Calculated properties

Ga1 Mg4 Pb1 Pt2 [#187] by r2SCAN → unit cell volume 153.4 Å³, number of formula units Z 1
C2 N3 Nb6 Si1 [#38] by PBE → unit-cell volume (Z = 2) 292.3 Å³
Nb1 Pd1 Ta1 [#129] by PET-MAD-S 1.6 (machine-learned potential) → unit cell volume (Z = 2) 102.2 Å³
Cl4 Cu1 Ga1 [#218] by r2SCAN → cell volume V 1162 Å³, number of formula units Z 6
As4 Fe8 Ga1 K1 Mn2 [#83] by r2SCAN → volume of the unit cell (16 atoms) 250.4 Å³
NaAlHfSe4 [C2/m] by r2SCAN → conventional cell volume (28 atoms) 728.8 Å³, volume per atom 26.03 Å³
Li2Si [R-3m] by PBE → unit cell volume (hexagonal axes, Z = 6) 300.2 Å³
Sc2SiGeO7 [Cm] by PBEsol → cell volume 261.9 Å³, number of atoms in the cell 22, volume per atom 11.90 Å³
Hg1 Mg2 Se5 Zn2 [#119] by r2SCAN → volume of the conventional unit cell 508.3 Å³, number of atoms in the cell 20
Cl1 N1 Zn2 [#33] by r2SCAN+rVV10 → unit cell volume (16 atoms) 262.1 Å³
CsAcTe2 [R-3m] by r2SCAN → volume of the conventional unit cell (hexagonal axes, 12 atoms) 560.6 Å³
In4 S2 Se1 Te1 [#1] by rev-vdW-DF2 → cell volume V 481.5 Å³, number of atoms in the cell 16
Ga2 Se1 Te2 [#9] by r2SCAN → volume of the unit cell 606.5 Å³, number of atoms in the cell 20, volume per atom 30.32 Å³
clinopyroxene magnesium metagermanate by PBE → cell volume V 451.3 Å³, number of atoms in the cell 40
strontium bismuth titanate (SrBi4Ti4O15) [#36] by r2SCAN → unit cell volume 1226 Å³, number of formula units Z 4
barium triselenide (BaSe3) [#113] by vdW-DF-cx → unit-cell volume (Z = 2) 219.0 Å³
KNaMgSiS4 [I222] by r2SCAN → cell volume (Z = 2) 351.9 Å³, volume per atom 21.99 Å³
Cr2 O4 Sr1 [#227] by r2SCAN+U → volume of the conventional unit cell 701.1 Å³, number of atoms in the cell 56
W6C5 [C2/m] by LAK → cell volume (Z = 2) 243.2 Å³
C1 N1 Zr3 [#155] by PBEsol → unit cell volume (hexagonal axes) 437.5 Å³, number of formula units Z 6
Co1 Ga3 Ni2 [#123] by PBEsol → volume of the conventional unit cell 70.38 Å³, number of formula units Z 1
Li3NiOF3 [P4/mmm] by r2SCAN+U → cell volume V (8 atoms) 67.76 Å³, volume per atom 8.470 Å³
As1 Nb1 Ni1 [#62] by r2SCAN+rVV10 → unit-cell volume (12 atoms) 168.0 Å³
cubic Ag2O [Pn-3m] by SevenNet-0 (machine-learned potential) → unit cell volume 113.2 Å³, number of atoms in the cell 6, volume per atom 18.87 Å³
Co7 Mn1 [#187] by r2SCAN (remark: doubtful) → unit cell volume 88.69 Å³, number of atoms in the cell 8, volume per atom 11.09 Å³
Hf1 N4 Sn1 Zn2 [#7] by PBEsol → unit cell volume (16 atoms) 213.0 Å³
Co8 Cu4 Si1 Sn3 [#166] by PET-OMat-S (machine-learned potential) → unit cell volume (hexagonal axes) 601.4 Å³, number of formula units Z 3, volume per atom 12.53 Å³
Ga1 Li2 Pd1 [#216] by PBEsol → unit cell volume (Z = 4) 217.2 Å³
Co1 Ge2 Ni3 Si2 [#6] by PET-OMat-S (machine-learned potential) → volume of the unit cell (Z = 1) 102.3 Å³
LiFe2P3O10 [P21/m] by r2SCAN+U → unit cell volume (Z = 2) 355.2 Å³, volume per atom 11.10 Å³
Co5 O42 Si12 Sr12 Zn1 [#1] by r2SCAN+U → unit cell volume 999.4 Å³, number of atoms in the cell 72
Au5 Ni1 Zn6 [#71] by r2SCAN → unit cell volume 359.3 Å³, number of formula units Z 2